DFT-r2SCAN predicts that rutile germanium(IV) oxide (#136) has a transverse speed of sound in a polycrystal of 4.951 km/s and an elastic Debye temperature of 777.0 K. In the lab, it shows a transverse speed of sound of 4.902 km/s (rutile, 293 K, Hill average of single-crystal elastic constants, ultrasonic pulse) and a Debye temperature of 870 K (tetragonal).